DFT results

Formula  Symmetry  Method  Result
ZnTe  F-43m  SevenNet-l3i5+D3(BJ) (machine-learned potential)  volume of the conventional unit cell (8 atoms) 226.6 Å³
BCo6PbSn  P42/mmc, No. 131  SevenNet-l3i5 (machine-learned potential)  volume of the conventional unit cell (Z = 2) 223.0 Å³; volume per atom 12.39 Å³
Cr6Ga6Mn  Immm, No. 71  DFT-r2SCAN  volume of the conventional unit cell 362.8 Å³; number of formula units Z 2; volume per atom 13.95 Å³
Al2Cr2FeMn  P4mm, No. 99  DFT-r2SCAN  volume of the conventional unit cell 82.02 Å³; number of formula units Z 1
BaBi3K3S8Sr  R-3m, No. 166  r²SCAN+rVV10  volume of the conventional unit cell (hexagonal axes, Z = 3) 1323 Å³; volume per atom 27.56 Å³
CoCu2  I4/mmm  DFT-PBE  volume of the conventional unit cell (Z = 2) 69.68 Å³; volume per atom 11.61 Å³
C5Mn10Zn2  C2/m, No. 12  DFT-r2SCAN  volume of the conventional unit cell 373.0 Å³; number of formula units Z 2
C8La  P6/mmm, No. 191  WC  volume of the conventional unit cell (9 atoms) 100.5 Å³; volume per atom 11.17 Å³
CuF6InRb  P-31m, No. 162  DFT-PBEsol  volume of the conventional unit cell (Z = 2) 322.5 Å³
boron monophosphide  P63/mmc, No. 194  DFT-PBEsol  volume of the conventional unit cell (4 atoms) 40.42 Å³
Na3Ag2  P4/mmm  DFT-PBEsol  volume of the conventional unit cell 240.2 Å³; number of formula units Z 2; volume per atom 24.02 Å³
molybdenum diphosphide  Cmc21, No. 36  PET-MAD-S 1.6 (machine-learned potential)  volume of the conventional unit cell (12 atoms) 177.8 Å³